DFT results

SrS3 (strontium trisulfide) [P-421m, No. 113] / HSE06 / calculated energy band gap 2.58 eV
Cs3NaBe2H8 [P-3m1, No. 164] / HSE06 / calculated energy band gap 5.31 eV